Formula  Space group  Theory  Electrons per atom (filled shells, Fe 3d)  Band centre from the Fermi level (filled shells, Fe 3d) [eV]  Electrons per atom (filled shells, Ni 3d)  Band centre from the Fermi level (filled shells, Ni 3d) [eV]  Electrons per atom (filled shells, B 2p)  Band centre from the Fermi level (filled shells, B 2p) [eV]
Fe<sub>3</sub>Ni<sub>20</sub>B<sub>6</sub>  Fm-3m  DFT (r2SCAN)  6.5  -3.84  8.8  -2.29  2.8  -4.92